Computed values

r2SCAN+rVV10 run on YInTe2 (P2/m) finished: shear modulus of elasticity = 14.2 GPa, modulus of elasticity in tension = 36.8 GPa, Poisson's ratio (μ) = 0.29, mass density = 5.54 g/cc, hydrostatic bulk modulus = 29.2 GPa, universal anisotropy index (5G_V/GR + KV/KR − 6) = 1.8
r2SCAN+U+rVV10 run on Mo₃CuY₄Ra₈O₂₄ (I4/mmm) finished: shear modulus of elasticity = 73 GPa, modulus of elasticity in tension = 186 GPa
DFT (r2SCAN) run on V₃Sc₂O₈ (C2) finished: shear modulus of elasticity = 57 GPa, modulus of elasticity in tension = 150 GPa
r2SCAN+U run on U₂CsO₆ (Imma) finished: shear modulus of elasticity = 44.2 GPa, modulus of elasticity in tension = 111 GPa, Poisson's ratio (μ) = 0.26, mass density = 6.64 g/cc, hydrostatic bulk modulus = 75.5 GPa, universal anisotropy index (5G_V/GR + KV/KR − 6) = 0.14; vs lab value: U2CsO6 (α, rhombohedral): density = 7.16 g/cm³ (directly measured density)
DFT (r2SCAN) run on Sc₆P₅S (C2/m) finished: shear modulus of elasticity = 73.8 GPa, modulus of elasticity in tension = 179 GPa, Poisson's ratio (μ) = 0.21, mass density = 3.39 g/cc, hydrostatic bulk modulus = 104 GPa, universal anisotropy index (5G_V/GR + KV/KR − 6) = 0.25
DFT (r2SCAN) run on Co4Ni4Cu (I4/mmm) finished: shear modulus of elasticity = 84 GPa, modulus of elasticity in tension = 223 GPa
r2SCAN+U run on TiMn₂CoO₆ (R3) finished: shear modulus of elasticity = 74.1 GPa, modulus of elasticity in tension = 196 GPa, Poisson's ratio (μ) = 0.32, mass density = 5.03 g/cc, hydrostatic bulk modulus = 185 GPa, universal anisotropy index (5G_V/GR + KV/KR − 6) = 0.30
DFT (r2SCAN) run on GaMnCu₂Se₄ (I4̄) finished: shear modulus of elasticity = 20.1 GPa, modulus of elasticity in tension = 54.6 GPa, Poisson's ratio (μ) = 0.36, mass density = 5.34 g/cc, hydrostatic bulk modulus = 65.2 GPa, universal anisotropy index (5G_V/GR + KV/KR − 6) = 0.95
r2SCAN+rVV10 run on B2AsP (I-42d) finished: shear modulus of elasticity = 155 GPa, modulus of elasticity in tension = 351 GPa
DFT (r2SCAN) run on Ni21B6Sb2 (Fm-3m) finished: shear modulus of elasticity = 79.0 GPa, modulus of elasticity in tension = 213 GPa, Poisson's ratio (μ) = 0.35, mass density = 8.86 g/cc, hydrostatic bulk modulus = 233 GPa, universal anisotropy index (5G_V/GR + KV/KR − 6) = 0.06
r2SCAN+rVV10 run on BiBa₃P (Pnma) finished: shear modulus of elasticity = 12.3 GPa, modulus of elasticity in tension = 32.2 GPa, Poisson's ratio (μ) = 0.31, mass density = 5.01 g/cc, hydrostatic bulk modulus = 28.3 GPa, universal anisotropy index (5G_V/GR + KV/KR − 6) = 0.44
r2SCAN+rVV10 run on Ba2ZnS3 (Pnma) finished: shear modulus of elasticity = 28.4 GPa, modulus of elasticity in tension = 71.7 GPa, Poisson's ratio (μ) = 0.26, mass density = 4.57 g/cc, hydrostatic bulk modulus = 49.7 GPa, universal anisotropy index (5G_V/GR + KV/KR − 6) = 0.10; vs lab value: density = 4.5 g/cm³ (orthorhombic, experimental)
DFT (r2SCAN) run on ZnCu₃Sc₄ (Pmmm) finished: shear modulus of elasticity = 46.0 GPa, modulus of elasticity in tension = 118 GPa, Poisson's ratio (μ) = 0.29, mass density = 5.22 g/cc, hydrostatic bulk modulus = 92.1 GPa, universal anisotropy index (5G_V/GR + KV/KR − 6) = 0.46
DFT (r2SCAN) run on WTa₂CsTe₂S₄ (Amm2) finished: shear modulus of elasticity = 20 GPa, modulus of elasticity in tension = 49 GPa
r2SCAN+rVV10 run on Pb₂CaO₂Br₂ (C2/m) finished: shear modulus of elasticity = 15 GPa, modulus of elasticity in tension = 39 GPa
DFT (r2SCAN) run on Sc3Co2IrSn3 (P-62m) finished: shear modulus of elasticity = 54.0 GPa, modulus of elasticity in tension = 139 GPa, Poisson's ratio (μ) = 0.29, mass density = 8.01 g/cc, hydrostatic bulk modulus = 106 GPa, universal anisotropy index (5G_V/GR + KV/KR − 6) = 0.96